Ba₃In₂ (space group I4/mmm, #139); r2SCAN; E_above_hull: 36 meV atom⁻¹; crystal binding energy relative to isolated atoms: 2.64 eV/atom; Fermi-level density of states: 0.42 per eV per atom; bare electronic specific heat coefficient γ: 4.95 mJ/(mol K²); density ρ: 4.74 g cm⁻³
Hf5Co4Pd (space group P4/mmm); r2SCAN; E_above_hull: 22 meV atom⁻¹; crystal binding energy relative to isolated atoms: 5.93 eV/atom; Fermi-level density of states: 0.56 per eV per atom; bare electronic specific heat coefficient γ: 13.1 mJ/(mol K²); density ρ: 12.52 g cm⁻³; formation energy E_f calculated with spin–orbit coupling (SOC): -0.453 eV/atom